{"compound": "tetragonal Ag2HgSiS4", "space_group": "I-42m", "method": "hybrid DFT (HSE06)", "unit-cell volume (Z = 2) [Å³]": 361.6}
{"compound": "rhombohedral GaAlS3", "space_group": "R32", "method": "DFT (LDA)", "unit cell volume (hexagonal axes, Z = 6) [Å³]": 516.8}
{"compound": "BaSr3Bi2S", "space_group": "I4mm", "method": "r2SCAN+SOC", "unit cell volume [Å³]": 548.5, "number of formula units Z": 2, "volume per atom [Å³]": 39.18}
{"compound": "BiSbS3", "space_group": "R3m", "method": "DFT (LDA)", "unit-cell volume (hexagonal axes) [Å³]": 357.2, "number of formula units Z": 3}
{"compound": "monoclinic Pb2HgO2Br2", "space_group": "C2/m", "method": "r2SCAN+rVV10", "unit-cell volume (14 atoms) [Å³]": 321.9, "volume per atom [Å³]": 22.99}
{"compound": "orthorhombic Mg2ZnCdPt2O8", "space_group": "Imm2", "method": "DFT (r2SCAN)", "cell volume V (28 atoms) [Å³]": 324.6}
{"compound": "hexagonal NaMo3Te3", "space_group": "P63/m", "method": "DFT (r2SCAN)", "cell volume [Å³]": 352.0, "number of atoms in the cell": 14}
{"compound": "MgNbRuIr", "space_group": "F-43m", "method": "DFT-PBEsol", "volume of the conventional unit cell [Å³]": 239.5, "number of atoms in the cell": 16, "volume per atom [Å³]": 14.97}
{"compound": "orthorhombic Ga3Al2As4Sb", "space_group": "Imm2", "method": "PET-OMat-S (machine-learned potential)", "volume of the unit cell [Å³]": 498.8, "number of formula units Z": 2, "volume per atom [Å³]": 24.94}
{"compound": "corundum-type In2O3", "method": "DFT-PBEsol", "conventional cell volume (hexagonal axes, Z = 6) [Å³]": 383.7}
{"compound": "Ni4Pt4Cu", "space_group": "I4/mmm", "method": "EAM (force field)", "volume of the unit cell [Å³]": 223.0, "number of atoms in the cell": 18}
{"compound": "tetragonal K2TaBiO6", "space_group": "P4/mmm", "method": "MACE-MPA-0 (machine-learned potential)", "cell volume V [Å³]": 142.9, "number of formula units Z": 1}